| formula | space group | system | method | strain-induced change in total energy [meV atom⁻¹] | avg. in-plane stress (+ = tension) [GPa] |
|---|---|---|---|---|---|
| Mg2LaAs2 | P-3m1, no. 164 | +4.5% biaxial strain in the (0001) plane | PET-MAD-S 1.6 (machine-learned potential) | 30.70 | 4.242 |